hexagonal CuAg₃ in P6₃/mmc, hexagonal, on the lattice of Pt3Cu by r2SCAN → 300 K lattice-scattering resistivity in the basal plane 2.297 μΩ cm, phonon-limited electrical resistivity ρc at room temperature 1.854 μΩ cm, total EPC strength λ 0.151, electron mean free path λ (300 K) 41.06 nm